First-principles data

compound & symmetry & method & result \\
\hline
CaSc2TiO6 & R-3 & PBEsol & bulk modulus 113 GPa \\
Mg2ZrPt5 & I4/mmm & r2SCAN & resistivity times mean free path along worst axis 18.6 ×10⁻¹⁶ Ω m² \\
AlAu$_{4}$MgSc$_{2}$ & R$\bar{3}$m, rhombohedral & r2SCAN & states at the Fermi level 0.43 per eV per atom \\
C$_{18}$H$_{26}$CuN$_{4}$O$_{8}$S$_{2}$ & P$\bar{1}$, triclinic & r2SCAN+rVV10 shifted to the HSE06 gap & refractive index at 589 nm (at 16° from a) 1.59; refractive index at 589 nm (at 47° from c) 1.75; refractive index at 589 nm (at 36° from b) 1.89 \\